Computed values

Q: What does PET-OMat-S (machine-learned potential) give for Ta5Mn4Fe [P4/mmm]?
A: The conventional cell volume (10 atoms) is 143.4 Å³.

Task: estimate the PET-OMat-S (machine-learned potential) result for BaCu3In [I4mm].
Answer: conventional cell volume 219.5 Å³ and number of formula units Z 2